Simulation summary

Zr2BaNaO6 (P4/mmm, No. 123) by LDA → conventional cell volume 141.1 Å³, number of formula units Z 1
Al2NP (R3m, No. 160) by SevenNet-l3i5 (machine-learned potential) → unit cell volume (hexagonal axes) 177.3 Å³, number of atoms in the cell 12, volume per atom 14.77 Å³